Calculated properties

## Sc₃MgPtP₅ in Cmcm
r2SCAN+rVV10 results
unit cell volume (Z = 4): 734.4 Å³

## Sc₂InN₃ in Immm
GGA-PBEsol results
unit cell volume: 139.3 Å³
number of formula units Z: 2

## V₄CuAlC₂ in P6̄m2
r2SCAN meta-GGA results
unit cell volume: 92.56 Å³
number of atoms in the cell: 8
volume per atom: 11.57 Å³

## Ni₁₂Pt₃Al in P4/mmm
r2SCAN meta-GGA results
unit cell volume: 186.6 Å³
number of atoms in the cell: 16

## LiGeP in R3m
WC results
unit cell volume (hexagonal axes, Z = 3): 167.3 Å³

## La₅NiSn₂ in Fmmm
r2SCAN meta-GGA results
unit cell volume (Z = 8): 2011 Å³

## Hf5Ru6Al in Immm
r2SCAN meta-GGA results
unit cell volume (Z = 2): 391.0 Å³

## rock-salt scandium nitride
GGA-PBEsol results
unit cell volume (8 atoms): 89.02 Å³

## La₆Cu₂ZnAg₃ in I4mm
HSE06 hybrid DFT results
unit cell volume (24 atoms): 648.7 Å³

## Ti₃LiAl₂ in Cmmm
r2SCAN meta-GGA results
unit cell volume: 193.0 Å³
number of formula units Z: 2

## fcc copper
EAM (force field) results
unit cell volume (4 atoms): 47.24 Å³

## PdAu₅ in Cmmm
HSE06 hybrid DFT results
unit cell volume (Z = 2): 205.1 Å³

## NbMn₄Pb in F4̄3m
GGA-PBEsol results
unit cell volume: 322.2 Å³
number of formula units Z: 4
volume per atom: 13.43 Å³

## hafnium triselenide in P2₁/m
HSE06+D3 results
unit cell volume: 189.6 Å³
number of atoms in the cell: 8
volume per atom: 23.70 Å³

## ZrRh2P2 in P-3m1
r2SCAN meta-GGA results
unit cell volume (Z = 1): 78.75 Å³

## SnReS4 in Pmma
WC results
remark: doubtful: the cells may differ in a second way, such as a distortion that only some of them made, so their differences needn't come from the stated change
unit cell volume: 237.3 Å³
number of formula units Z: 2